DFT results

| Formula | Space group | System | Functional | Remark | Result |
|---|---|---|---|---|---|
| monoclinic Y₄N₂Te₂Se | C2/m, no. 12 | - | r2SCAN + spin-orbit coupling | The undoped crystal's own electrons and holes change the coefficient by 10 μV/K or more up to 10¹⁸ per cm³ at 600 K and up to 10¹⁹ at 900 K, and the second set's often at heavier doping and lower temperature too. Those values hang on the gap, and on giving electrons and holes the same relaxation time. r2SCAN usually makes a gap too narrow. HSE06 gives these bands a gap of 1.05 eV | 600 K conductivity-to-relaxation-time ratio (undoped) 0.011 ×10¹⁸ per Ω m s; 900 K conductivity-to-relaxation-time ratio (undoped) 0.18 ×10¹⁸ per Ω m s |
| amorphous Si74Al18B8 oxynitride with 48% N | - | - | r2SCAN with HSE06's shift | a learned potential made the glass | theoretical Tauc optical gap 5.326 eV; index of refraction at 633 nm 1.764 |
| Ca2RhPdP2 | Pmc21 | - | r²SCAN | - | nearest-neighbour bond length d(Rh–P) 2.21 Å; nearest-neighbour bond length d(Pd–P) 2.27 Å; nearest-neighbour bond length d(Ca–P) 2.98 Å |
| trigonal Pb₂HgZnS₄ | P3m1, no. 156 | with the lattice vectors of Cd₂HgZnS₄ | GGA-PBEsol | doubtful: the gap is so narrow that the bands may be crossed or inverted | theoretical energy band gap 0.14 eV |
| orthorhombic Y₄AlS₃ | Cmmm, no. 65 | v_Y× (next to 2 Al and 4 S), 32-atom supercell | HISS | - | N(E) within ~0.4 eV of E_F 0.255 states/eV per atom |
| MgHgCd2S4 | I-42m | Mg vacancy, in the growth that favours it most | r2SCAN+rVV10 with HSE06 band edges | further charges may be stable | ΔE_f(q = +4) with the Fermi energy at the VBM 0.24 eV; ΔE_f(q = +3) with the Fermi energy at the VBM 0.37 eV; ΔE_f(q = +2) with the Fermi energy at the VBM 0.45 eV; ΔE_f(q = 0) with the Fermi energy at the VBM 1.90 eV; ΔE_f(q = -2) with the Fermi energy at the VBM 4.33 eV |
| orthorhombic Sm₃InS | Pnma, no. 62 | - | r2SCAN+rVV10 | - | ρ_calc 7.13 g/cm^3; ΔE vs. competing phases 20 meV atom⁻¹; N(E_F) 0.61 per eV per atom |
| tetragonal La₂CuAu₃Ga₄ | P4̄m2, no. 115 | - | r²SCAN | - | formation energy per atom -0.69 eV per atom |